Calculated properties

r2SCAN meta-GGA predicts that PbRuO3 in P63/mmc has a unit cell volume of 378.1 Å³ and a number of formula units Z of 6.

DFT (PBEsol) predicts that Pd5CuGa6 in Cmmm, No. 65 has a unit cell volume of 340.9 Å³ and a number of atoms in the cell of 24.

PET-OMat-S (machine-learned potential) predicts that Cd4MgIn3 in R-3m has a unit cell volume (hexagonal axes, Z = 3) of 603.4 Å³.

r2SCAN meta-GGA gives SrPoO3 in Pnma, No. 62 a unit cell volume of 315.8 Å³ and a number of formula units Z of 4.